First-principles data

| Crystal | Symmetry | System | Method | Remark | Result |
|---|---|---|---|---|---|
| Au2 In1 Mn1 | Fm-3m, cubic | - | r²SCAN | - | calculated band-gap energy (incl. SOC) 0.00 eV |
| La2BiSb | R-3m | - | HSE | - | calculated band-gap energy (incl. SOC) 0.00 eV |
| Bi1 Ca2 O6 Pd1 | P21/c, monoclinic | - | HSE | - | calculated band-gap energy (incl. SOC) 0.00 eV |
| Br8 Cs1 Hg1 Pb2 | P-1, triclinic | - | r²SCAN+rVV10 | - | calculated band-gap energy (incl. SOC) 0.00 eV |
| In3 La1 Pt1 | I4mm, tetragonal | - | r²SCAN | - | calculated band-gap energy (incl. SOC) 0.00 eV |
| TbAgPb | P63mc | - | r²SCAN | 4f levels left out | calculated band-gap energy (incl. SOC) 0.00 eV |
| Bi15 Lu1 O40 Zr8 | P1, triclinic | - | r²SCANh | - | calculated band-gap energy (incl. SOC) 2.83 eV; crystallographic density Dx 9.15 g/cm3; decomposition energy (negative if stable) 60 meV atom⁻¹ |
| Am2 Br5 | P21/m, monoclinic | - | r²SCAN+rVV10 | - | calculated band-gap energy (incl. SOC) 0.00 eV |
| Sc1.25In0.75O3 | Ia-3, cubic | randomly mixed alloy | HSE | - | calculated band-gap energy (incl. SOC) 4.65 eV |
| Cu4Au2Ga | Cmmm | - | r²SCAN | - | calculated band-gap energy (incl. SOC) 0.00 eV |
| Ag2 Te1 Y5 | I4/mcm, tetragonal | - | r²SCAN | - | calculated band-gap energy (incl. SOC) 0.00 eV |
| Sn0.5Ge0.5 | Fd-3m, cubic | randomly mixed alloy | HSE | - | calculated band-gap energy (incl. SOC) 0.00 eV; calculated bandgap bowing coefficient b 1.69 eV |